First-principles data

Cu2MgSiO5 (space group C2/m), temperature: 300, mass of: Mg, mass: 58.7 by Boltzmann equation in r2SCAN+U, with Mg's mass set to 58.7 (remark: without scattering by spins) → r2SCAN+U Boltzmann-transport lattice thermal conductivity κ_lat at 300 K, averaged over x, y and z, with the mass of one element artificially changed 6.35 W m⁻¹ K⁻¹, phonon thermal conductivity κph in the best heat-conducting direction at 300 K with the mass of one atomic species altered (Boltzmann transport, r2SCAN with a Hubbard U correction) 9.63 W m⁻¹ K⁻¹, κ_lat along the lowest-conductivity axis (T = 300 K, BTE, r²SCAN+U, mass of one atomic species changed) 3.94 W m⁻¹ K⁻¹, r²SCAN+U Boltzmann-transport phonon thermal conductivity anisotropy factor (maximum/minimum) at 300 K with one element's atomic mass altered 2.45, mean lattice thermal conductivity κl at 300 K with all elements monoisotopic and one assigned a different mass (Boltzmann transport, r2SCAN with a Hubbard U) 6.40 W m⁻¹ K⁻¹, r²SCAN+U phonon BTE thermal conductivity in the a direction at 300 K with a modified mass for one atomic species 6.44 W m⁻¹ K⁻¹